Sc-Rh-Zn compound Sc5Rh6Zn (Immm)
functional: r2SCAN meta-GGA
absorption cross section per unit volume of a small sphere in water from 400 to 700 nm: 21 μm²/μm³
absorption cross section per unit volume of a small sphere in water from 700 to 1350 nm: 4.9 μm²/μm³

Ba3Pt2Sb3 (barium platinum antimonide) (Cmcm)
functional: r²SCAN+rVV10
absorption cross section per unit volume of a small sphere in water from 400 to 700 nm: 13 μm²/μm³
absorption cross section per unit volume of a small sphere in water from 700 to 1350 nm: 9.9 μm²/μm³

LiNb4O6 (lithium niobium oxide) (Pmmm)
functional: r2SCAN meta-GGA
absorption cross section per unit volume of a small sphere in water from 400 to 700 nm: 18 μm²/μm³
absorption cross section per unit volume of a small sphere in water from 700 to 1350 nm: 6.7 μm²/μm³

Hf-Ru-Ga compound HfRu5Ga4 (P4/mmm)
functional: r2SCAN meta-GGA
absorption cross section per unit volume of a small sphere in water from 400 to 700 nm: 13 μm²/μm³
absorption cross section per unit volume of a small sphere in water from 700 to 1350 nm: 10 μm²/μm³

Hf4CS5 (C2/m)
functional: r2SCAN meta-GGA
absorption cross section per unit volume of a small sphere in water from 400 to 700 nm: 12 μm²/μm³
absorption cross section per unit volume of a small sphere in water from 700 to 1350 nm: 6.7 μm²/μm³

ZrRhAs (zirconium rhodium arsenide) (Pnma)
functional: r2SCAN meta-GGA
absorption cross section per unit volume of a small sphere in water from 400 to 700 nm: 11 μm²/μm³
absorption cross section per unit volume of a small sphere in water from 700 to 1350 nm: 3.0 μm²/μm³

Ca-Rh-Ga compound CaRhGa3 (I4mm)
functional: r2SCAN meta-GGA
absorption cross section per unit volume of a small sphere in water from 400 to 700 nm: 25 μm²/μm³
absorption cross section per unit volume of a small sphere in water from 700 to 1350 nm: 3.6 μm²/μm³

La2Rh4PdSb3 (P-4m2)
functional: r2SCAN meta-GGA
absorption cross section per unit volume of a small sphere in water from 400 to 700 nm: 17 μm²/μm³
absorption cross section per unit volume of a small sphere in water from 700 to 1350 nm: 6.1 μm²/μm³

Sc-Ti-Rh compound ScTi3Rh12 (P4/mmm)
functional: r2SCAN meta-GGA
absorption cross section per unit volume of a small sphere in water from 400 to 700 nm: 8.1 μm²/μm³
absorption cross section per unit volume of a small sphere in water from 700 to 1350 nm: 2.9 μm²/μm³

Nb4CuC2S4 (P3m1)
functional: r²SCAN+rVV10
absorption cross section per unit volume of a small sphere in water from 400 to 700 nm: 11 μm²/μm³
absorption cross section per unit volume of a small sphere in water from 700 to 1350 nm: 8.8 μm²/μm³

La-Cu-Au-Sn compound La2Cu3AuSn4 (P-4m2)
functional: r2SCAN meta-GGA
absorption cross section per unit volume of a small sphere in water from 400 to 700 nm: 16 μm²/μm³
absorption cross section per unit volume of a small sphere in water from 700 to 1350 nm: 6.5 μm²/μm³

LaCo2As2 (I4/mmm)
functional: r2SCAN meta-GGA
absorption cross section per unit volume of a small sphere in water from 400 to 700 nm: 18 μm²/μm³
absorption cross section per unit volume of a small sphere in water from 700 to 1350 nm: 7.2 μm²/μm³

Y2RuIrGe2 (yttrium ruthenium iridium germanide) (Pmc2_1)
functional: r2SCAN meta-GGA
absorption cross section per unit volume of a small sphere in water from 400 to 700 nm: 13 μm²/μm³
absorption cross section per unit volume of a small sphere in water from 700 to 1350 nm: 5.4 μm²/μm³

Ag5Au6Ge (silver gold germanide) (Immm)
functional: r2SCAN meta-GGA
absorption cross section per unit volume of a small sphere in water from 400 to 700 nm: 25 μm²/μm³
absorption cross section per unit volume of a small sphere in water from 700 to 1350 nm: 2.2 μm²/μm³

Ir2Y6Te3Se (C2/m)
functional: r²SCAN+rVV10
absorption cross section per unit volume of a small sphere in water from 400 to 700 nm: 10 μm²/μm³
absorption cross section per unit volume of a small sphere in water from 700 to 1350 nm: 9.1 μm²/μm³

Er3InN (erbium indium nitride) (Pm-3m)
functional: r2SCAN meta-GGA
absorption cross section per unit volume of a small sphere in water from 400 to 700 nm: 13 μm²/μm³
absorption cross section per unit volume of a small sphere in water from 700 to 1350 nm: 1.7 μm²/μm³

MnH2Te2 (C2/m)
functional: r²SCAN+rVV10
absorption cross section per unit volume of a small sphere in water from 400 to 700 nm: 20 μm²/μm³
absorption cross section per unit volume of a small sphere in water from 700 to 1350 nm: 8.2 μm²/μm³

Mg-Ga-Al compound Mg3Ga9Al2 (Immm)
functional: r2SCAN meta-GGA
absorption cross section per unit volume of a small sphere in water from 400 to 700 nm: 5.5 μm²/μm³
absorption cross section per unit volume of a small sphere in water from 700 to 1350 nm: 2.3 μm²/μm³

Zn-Ga compound Zn7Ga2 (P-31m)
functional: r2SCAN meta-GGA
absorption cross section per unit volume of a small sphere in water from 400 to 700 nm: 5.8 μm²/μm³
absorption cross section per unit volume of a small sphere in water from 700 to 1350 nm: 0.68 μm²/μm³

SrAcB12 (strontium actinium boride) (Fm-3m)
functional: r2SCAN meta-GGA
absorption cross section per unit volume of a small sphere in water from 400 to 700 nm: 5.0 μm²/μm³
absorption cross section per unit volume of a small sphere in water from 700 to 1350 nm: 25 μm²/μm³

La2Rh3PdSb4 (lanthanum rhodium palladium antimonide) (P-4m2)
functional: r2SCAN meta-GGA
absorption cross section per unit volume of a small sphere in water from 400 to 700 nm: 18 μm²/μm³
absorption cross section per unit volume of a small sphere in water from 700 to 1350 nm: 8.8 μm²/μm³

CaLaNi2As2 (P-3m1)
functional: r2SCAN meta-GGA
absorption cross section per unit volume of a small sphere in water from 400 to 700 nm: 20 μm²/μm³
absorption cross section per unit volume of a small sphere in water from 700 to 1350 nm: 9.4 μm²/μm³

ZrTa14Nb (Cmmm)
functional: r2SCAN meta-GGA
absorption cross section per unit volume of a small sphere in water from 400 to 700 nm: 20 μm²/μm³
absorption cross section per unit volume of a small sphere in water from 700 to 1350 nm: 3.2 μm²/μm³

Rh5Mg2SiP2 (P4/mbm)
functional: r2SCAN meta-GGA
absorption cross section per unit volume of a small sphere in water from 400 to 700 nm: 17 μm²/μm³
absorption cross section per unit volume of a small sphere in water from 700 to 1350 nm: 6.0 μm²/μm³